DFT results

MACE-MPA-0 (machine-learned potential) gives YLaIrZn (F-43m) a unit cell volume of 366.4 Å³ and a number of atoms in the cell of 16.
PET-OMat-S (machine-learned potential) predicts that FeCo2Ga (Fm-3m) has a volume of the conventional unit cell of 187.2 Å³ and a number of formula units Z of 4.
PBEsol predicts that TaNb2Ti2Mo (Cmmm) has a volume of the conventional unit cell of 201.3 Å³, a number of formula units Z of 2 and a volume per atom of 16.78 Å³.
r2SCAN gives AlSnF5 (Immm) a volume of the unit cell (Z = 2) of 207.6 Å³.
r2SCAN+U+rVV10 gives Tl3MnBr5 (C2/c) a unit-cell volume of 1080 Å³ and a number of atoms in the cell of 36.
r2SCAN+rVV10 gives Bi4O5I2 (P2_1/c) a volume of the unit cell of 533.9 Å³ and a number of formula units Z of 2.
LDA predicts that VCu (Pm-3m) has a cell volume V of 24.20 Å³, a number of atoms in the cell of 2 and a volume per atom of 12.10 Å³.
PBEsol gives SrPbS2O8 (P-3m1) a unit cell volume of 191.4 Å³ and a number of formula units Z of 1.
PBEsol gives HfAgPtPd (Pmmm) a unit cell volume (4 atoms) of 65.64 Å³.
PBE gives CuPt (P4/mmm) a unit-cell volume of 27.77 Å³, a number of formula units Z of 1 and a volume per atom of 13.89 Å³.
MACE-MPA-0 (machine-learned potential) gives Ti5In4Al (P4/mmm) a volume of the conventional unit cell of 184.7 Å³, a number of formula units Z of 1 and a volume per atom of 18.47 Å³.
PBEsol predicts that ZrTi4Pt (Cmmm) has a cell volume V (Z = 2) of 203.1 Å³.
r2SCAN gives Sr4Cl5F3 (Pm) a volume of the unit cell of 259.7 Å³ and a number of formula units Z of 1.
r2SCANh gives CaTiN2 (Pmmn) a cell volume V (8 atoms) of 106.5 Å³ and a volume per atom of 13.31 Å³.
SevenNet-l3i5 (machine-learned potential) predicts that Bi5SbAs6 (Cm) has a cell volume V of 720.5 Å³ and a number of formula units Z of 2.
HSE06+D3 predicts that CaMgP2Se6 (R3) has a unit cell volume (hexagonal axes, 30 atoms) of 781.4 Å³ and a volume per atom of 26.05 Å³.
r2SCAN+rVV10 gives Nb3Bi (Pm-3n) a unit-cell volume of 152.4 Å³, a number of formula units Z of 2 and a volume per atom of 19.05 Å³.
optB86b-vdW predicts that BaNiCu2 (R-3m) has a unit cell volume (hexagonal axes) of 244.7 Å³, a number of atoms in the cell of 12 and a volume per atom of 20.39 Å³.
r2SCAN gives TiCoNi4Al8 (P2/m) a conventional cell volume of 190.3 Å³ and a number of formula units Z of 1.
PET-MAD-S 1.6 (machine-learned potential) gives NaHfAl4 (Pm) a unit cell volume of 112.7 Å³ and a number of atoms in the cell of 6.
r2SCAN predicts that Th3NiSi (Pmc2_1) has a unit cell volume of 247.4 Å³, a number of formula units Z of 2 and a volume per atom of 24.74 Å³.
MACE-MPA-0 (machine-learned potential) predicts that WGe2 (I4/mmm) has a cell volume V (6 atoms) of 92.92 Å³ and a volume per atom of 15.49 Å³.
r2SCAN gives V5Cu (Cmmm) a cell volume of 158.4 Å³ and a number of atoms in the cell of 12.
HISS+SOC gives TiPdZnIn (F-43m) a conventional cell volume (Z = 4) of 260.3 Å³.
r2SCAN predicts that Sc2CrNbN4 (P6_3/mmc) has a unit-cell volume (16 atoms) of 166.2 Å³.
r2SCAN+rVV10 predicts that BeCN2 (Cmc2_1) has a conventional cell volume (16 atoms) of 119.8 Å³.
LDA gives Pt4Au3 (R3m) a unit-cell volume (hexagonal axes) of 327.1 Å³ and a number of formula units Z of 3.
r2SCAN+rVV10 gives Sr2Zn2As3 (C2/m) a unit-cell volume (Z = 4) of 661.6 Å³ and a volume per atom of 23.63 Å³.
r2SCAN+rVV10 predicts that KAgTeS3 (P2_1/c) has a cell volume V (Z = 4) of 622.6 Å³.
r2SCAN+rVV10 gives Sr6Bi2PN (P2_1/c) a cell volume V of 647.4 Å³, a number of atoms in the cell of 20 and a volume per atom of 32.37 Å³.
PBEsol predicts that TiGe2O6 (C2) has a unit cell volume (Z = 2) of 274.4 Å³.
PBEsol gives LiLuC2O6 (R-3) a cell volume V (hexagonal axes) of 311.3 Å³ and a number of formula units Z of 3.